Within DD-RSH-CAM, a Nb-on-Te substitution in γ-TeO2 is found to have an E(-1/+1) - E_VBM of 3.13 eV and an E_CBM - E(-1/+1) of 2.04 eV.
A Mg monovacancy in MgZnSe2 (space group P3m1) was studied in r²SCAN+rVV10 with HSE06 band edges, where its E(-2/-1) - E_VBM equals 1.56 eV and its E_CBM - E(-2/-1) equals 1.22 eV.
Be on Ga's site next to Zn on Ga's site in β-Ga2O3 (space group C2/m) was studied in PBE0 (remark: the host may rearrange around Be_Ga–Zn_Ga(+1)), where its E(0/+1) - E_VBM equals 0.93 eV.
Within DFT-r2SCAN, a pair made of a Sn-on-Hf substitution and the O self-interstitial in monoclinic HfO2 is found to have an E(+1/+2) - E_VBM of 0.03 eV, an E(0/+1) - E_VBM of 0.39 eV and an E(-2/0) - E_VBM of 1.62 eV.
Within DFT-HSE06, a Pr-on-Li antisite in LiPrO2 (space group P21/c) (remark: 4f levels left out) is found to have an E(-2/-1) - E_VBM of 4.87 eV.
Interstitial H in Ba3Zr2O7 (space group I4/mmm) was studied in DFT-HSE06, where its E(-1/+1) - E_VBM equals 3.36 eV and its E_CBM - E(-1/+1) equals 1.32 eV.
P on Si's site in Bi2Si2O7 (space group C2/m) was studied in r²SCAN with HSE06 band edges (remark: further charges may be stable), where its E(0/+1) - E_VBM equals 2.73 eV and its E_CBM - E(0/+1) equals 0.75 eV.
Interstitial H in InAs was studied in DFT-HSE06, where its E(0/+1) - E_VBM equals 0.43 eV and its E_CBM - E(0/+1) equals 0.00 eV.
The Y self-interstitial in Y3BiO7 (space group P-1) was studied in DFT-HSE06, where its E(+1/+3) - E_VBM equals 1.59 eV and its E_CBM - E(+1/+3) equals 1.46 eV.
A pair made of a Sr-on-Hf substitution and an Y-on-Hf substitution in HfZrO4 (space group Pc) (ordered alloy) was studied in DFT-r2SCAN, where its E(-1/0) - E_VBM equals 0.21 eV and its E(-3/-1) - E_VBM equals 0.64 eV.
Interstitial Li in alpha-PbO2-type GeO2 was studied in r²SCAN with HSE06 band edges, where its E(0/+1) - E_VBM equals 3.96 eV and its E_CBM - E(0/+1) equals 0.02 eV.
Interstitial H in Sr2Sc2(B2O5)(BO3)2 (space group P-1) was studied in r²SCAN with HSE06 band edges, where its E(-1/+1) - E_VBM equals 3.71 eV and its E_CBM - E(-1/+1) equals 2.76 eV.
Within DD-RSH-CAM, interstitial H in delafossite YCuO2 (space group R-3m) is found to have an E(0/+1) - E_VBM of 2.41 eV, an E_CBM - E(0/+1) of 2.58 eV, an E(-1/0) - E_VBM of 2.98 eV and an E_CBM - E(-1/0) of 2.01 eV.
O vacancy in dolomite-type BaTi(BO3)2 (space group R-3) was studied in r²SCAN with HSE06 band edges (remark: further charges may be stable; The perfect crystal gains by a distortion that a defect or a carrier set off in another calculation, so it is probably unstable at 0 K, and these numbers are for the undistorted form), where its E(+1/+2) - E_VBM equals 3.04 eV and its E_CBM - E(+1/+2) equals 1.19 eV.
A Li-on-Be substitution in Be2GeSiAs4 (space group I-4) (on the 2c site with fractional coordinates (0, 0.5, 0.25)) was studied in r²SCAN with HSE06 band edges, where its E(-1/0) - E_VBM equals 0.04 eV and its E_CBM - E(-1/0) equals 1.21 eV.
A N-on-O substitution in Li2Pt(IO3)6 (space group P3) (Wyckoff 3d, x = 0.53, y = 0.39, z = 0.32) was studied in DFT-HSE06 (remark: further charges may be stable), where its E(-1/0) - E_VBM equals 2.11 eV and its E_CBM - E(-1/0) equals 1.42 eV.